Calculated properties

r2SCAN+rVV10 with HSE06 band edges run on barium hexachloroplatinate(IV) (BaPtCl6) in C2/c, H interstitial (H_i) finished: unpaired electron number in the q = +1 state = 0.00, unpaired electron number in the q = 0 state = 1, unpaired electron number in the q = -1 state = 0.00
r2SCAN run on La2Ir3AlSi4 in P-4m2 finished: ε′(633 nm) = -1.7, Im(ε) at 633 nm = 13
HSE06 run on Cu2TiSe3 in C2/m, N-for-Se substitution (N_Se), Wyckoff position 4i (0.09, 0, 0.84) finished: E(0/-1) - E_VBM = 0.03 eV, E_CBM - E(0/-1) = 0.81 eV
r2SCAN+U shifted to the HSE06 gap run on VAs2O7 in P21 finished: long-wavelength refractive index = 1.88, high-frequency dielectric constant ε∞ = 3.54, 589 nm refractive index = 1.94, Δn(λ → ∞) = 0.083, birefringence at 589 nm = 0.094, Abbe coefficient = 20
r2SCAN run on HfFe4Cu in F-43m finished: occupation n_5d per Hf atom = 3.3, occupied Hf 5d band centre relative to EF = -2.53 eV, occupation n_3d per Fe atom = 6.8, occupied Fe 3d band centre relative to EF = -2.54 eV, occupation n_3d per Cu atom = 9.7, occupied Cu 3d band centre relative to EF = -3.07 eV
r2SCAN run on NiInGa2 in Cmcm finished: electronic DOS at the Fermi energy = 0.27 per eV per atom
r2SCAN+rVV10 run on ammonium fluoride-III finished: G = 27.4 GPa, elastic modulus = 70.8 GPa, lateral contraction ratio ν = 0.29, crystal density = 1.81 g cm⁻³, inverse volume compressibility = 56.8 GPa, universal anisotropy index (5G_V/GR + KV/KR − 6) = 0.03 [measured: NH4F (solid, P63mc): density = 1.015 g/cm³ (printed as specific gravity)]
r2SCAN run on chalcopyrite copper thiogallate in I-42d finished: crystal density = 4.41 g cm⁻³, energy relative to the most stable decomposition products = -69 meV atom⁻¹, atomization energy per atom = 3.86 eV/atom [measured: density = 4.45 g/cm³ (single crystal)]
HSE03 run on Sr3InO in Pm-3m, under biaxial strain of +2% in the (001) plane finished: calculated energy gap = 0.00 eV
HSE06 run on CrAsS4, sheet, on the lattice of CrPS4 finished: calculated energy gap = 1.39 eV
r2SCAN run on RbPdRhF6 in Imma finished: E_f = -1.98 eV/atom
r2SCAN run on Ti2Ni2SnSb in R3m finished: G = 73.5 GPa, elastic modulus = 187 GPa, lateral contraction ratio ν = 0.27, crystal density = 7.31 g cm⁻³, inverse volume compressibility = 138 GPa, universal anisotropy index (5G_V/GR + KV/KR − 6) = 0.00
r2SCAN with HSE06 band edges run on reidite (ZrSiO4) in I41/a, interstitial Zr, in the growth that favours it most (remark: further charges may be stable) finished: charge-state +4 formation energy (EF at the VB maximum) = -8.58 eV, charge-state +3 formation energy (EF at the VB maximum) = -4.14 eV, charge-state +1 formation energy (EF at the VB maximum) = 4.58 eV, charge-state -1 formation energy (EF at the VB maximum) = 15.43 eV
r2SCAN run on Sr2Pd6Ge3 in P-62m finished: absorption cross section per particle volume (C_abs/V) for a small sphere immersed in water, 400 to 700 nm = 19 μm²/μm³, absorption cross section per particle volume (C_abs/V) for a small sphere immersed in water, 700 to 1350 nm = 7.2 μm²/μm³
r2SCAN+rVV10 run on C12H28Br12Cu6N4Pb in R-3 finished: electron effective mass in the ab plane = 1.5 m₀, c-axis electron effective mass = 0.88 m₀
PBEsol run on Mo2IrNi in Pmm2 (remark: without LO-TO splitting) finished: highest Γ-point phonon frequency = 237 1/cm
r2SCAN run on CsK2Yb(PO4)2 in P-3m1 finished: E_f = -2.74 eV/atom
r2SCAN run on Ni5Si3 in C2/c finished: bare intraband plasma frequency ħω_p = 3.67 eV, minimum unscreened plasma energy over polarizations = 3.52 eV, lowest plasmon energy = 20.37 eV, plasmonic figure of merit −ε′/ε″ at 633 nm = 0.33, αs (opaque sample) = 41 %, light transmittance τv of a 10 nm layer = 34 %
r2SCAN+rVV10 run on CsNa5Sb2 in Immm finished: electric field gradient (EFG) Vzz at cesium nuclei = 11.2 ×10²¹ V/m², Cs quadrupolar asymmetry parameter ηQ = 0.16, absolute value of the nuclear quadrupole coupling constant of cesium = 0.925 MHz, highest nuclear quadrupole resonance frequency of cesium = 0.198 MHz, electric field gradient (EFG) Vzz at antimony nuclei = 6.26 ×10²¹ V/m², Sb quadrupolar asymmetry parameter ηQ = 0.68
r2SCAN run on Li2AgAl2 in R-3m finished: electric field gradient (EFG) Vzz at aluminum nuclei = 0.79 ×10²¹ V/m², Al quadrupolar asymmetry parameter ηQ = 0.00, absolute value of the nuclear quadrupole coupling constant of aluminum = 2.80 MHz, highest nuclear quadrupole resonance frequency of aluminum = 0.840 MHz
r2SCAN+U run on K2MnVF6 in Fm-3m finished: pressure derivative of the band gap = 15.0 meV/GPa, calculated band gap volume deformation potential = -1.11 eV, calculated derivative of the smallest direct gap with respect to ln V = -1.37 eV, d ln M/d ln V = 0.08, inverse volume compressibility = 73.9 GPa
r2SCAN run on CsScO2 in I-42d finished: absolute value of the nuclear quadrupole coupling constant of scandium = 7.67 MHz, highest nuclear quadrupole resonance frequency of scandium = 1.64 MHz, electric field gradient (EFG) Vzz at oxygen nuclei = -1.57 ×10²¹ V/m², O quadrupolar asymmetry parameter ηQ = 0.66, absolute value of the nuclear quadrupole coupling constant of oxygen = 0.973 MHz, highest nuclear quadrupole resonance frequency of oxygen = 0.272 MHz
r2SCAN run on GdTaC2 in R-3m (remark: the magnetic order is undecided) finished: net magnetization = 0.00 μB/atom
r2SCAN run on Ti3CuN in Pm-3m finished: bulk modulus K = 182 GPa
r2SCAN run on nickel ditelluride (NiTe2) in Pa-3 finished: N(EF) including spin-orbit coupling = 0.17 per eV per atom
r2SCAN run on Zr3PdZn2 in P4mm finished: volume = 18.6 A^3/atom
r2SCAN run on UTi2O6 in C2/m finished: highest spin magnetic moment among all atomic sites = 1.969 μ_B
PBE0 run on hafnium zirconate (HfZrO4) in Pc, defect pair of a Mg-for-Hf substitution and an Y-for-Zr substitution (Mg_Hf–Y_Zr), ordered mixed crystal finished: metastable E(-1/-2) - E_VBM = 1.74 eV, metastable E(-2/-3) - E_VBM = 1.71 eV
r2SCAN+U run on Ba2La2MnW2O12 in R-3m finished: electron density-of-states effective mass = 5.3 m₀, effective conduction band density of states (300 K) = 3e+20 cm^-3, E(next same-spin CB) − E(lowest CB) = 0.05 eV, hole effective mass = 3.6 m₀, DOS effective mass m*_DOS (holes) = 7.0 m₀, effective density of states in the valence band at 300 K = 4.7e+20 cm^-3
r2SCAN run on CuAu2GeSe4 in I-4 finished: average interband ε₂ between 800 and 2500 nm = 9.9
HSE06 with spin–orbit coupling run on ZnSe1−xTex (x = 0.1875)–ZnxCd1−xSe (x = 0.875) heterointerface, pseudomorphic on MgS(110) finished: CBM of the second layer relative to the first layer = -0.194 eV, VBM of the first layer relative to the second layer = 0.318 eV, calculated bandgap of the first layer = 2.019 eV, calculated bandgap of the second layer = 2.143 eV
r2SCAN+rVV10 run on Fm-3m HoAs(100) on F-43m HfPdSn(100) finished: d_min (film–substrate) = 2.61 Å, interfacial dipole energy = -0.115 eV